| Formula | Symmetry | Case | Functional | Remark | Conduction-band effective mass [m_e] |
|---|---|---|---|---|---|
| tetragonal platinum monoxide | - | - | HSE06 + SOC | - | 1.10 |
| fergusonite lutetium orthoniobate | C2/c, #15 | - | r²SCAN | - | 2.20 |
| Al1 Ga1 S3 | Cmc2_1, #36 | two-dimensional structure, 1 ML | HSEsol | - | 0.32 |
| Hf1 S1 Se7 Sn3 | P3m1, #156 | - | r2SCAN+D3(BJ)-ATM+SOC | - | 0.49 |
| Be4 S5 Zn1 | I-4m2, #119 | - | mBJ | doubtful | 0.47 |
| Ba3 O5 Zn2 | Immm, #71 | - | HISS | - | 0.66 |
| Cr1 F4 Sr1 | C2/c, #15 | - | r2SCAN+U | - | 14.00 |
| CsCrMoF6 | C2/c | - | r2SCAN+U | - | 27.00 |